DFT results

Compound & Symmetry & Functional & Result \\
\hline
Cu1 Ga6 Ti3 Zn2 & C2/m & PET-OMat-S (machine-learned potential) & unit cell volume (24 atoms) 362.3 Å³ \\
ScZr3Cd4 & Im-3m & PBE & unit cell volume (Z = 2) 350.6 Å³; volume per atom 21.91 Å³ \\